formula  space group  system  theory  result
Ti5Co6Cu  Immm  -  PBEsol+DMFT  largest long-lived d-shell local moment in the paramagnetic state 0.271 Bohr magnetons; max. instantaneous d moment 1.616 Bohr magnetons; quasiparticle mass renormalization 1.421
trigonal AlNbCN  P3m1, No. 156  oxygen-for-carbon substitution, sublattice concentration 1/9  PBEsol+DMFT  largest long-lived d-shell local moment in the paramagnetic state 0.134 Bohr magnetons; max. instantaneous d moment 1.622 Bohr magnetons
trigonal Co2PdSi2  P3m1, No. 156  at the lattice parameters of Co2NiSi2  PBEsol+DMFT  largest long-lived d-shell local moment in the paramagnetic state 1.726 Bohr magnetons; max. instantaneous d moment 1.908 Bohr magnetons
AgRu  R-3m  -  PBEsol+DMFT  largest long-lived d-shell local moment in the paramagnetic state 0.439 Bohr magnetons; max. instantaneous d moment 1.651 Bohr magnetons; quasiparticle mass renormalization 1.460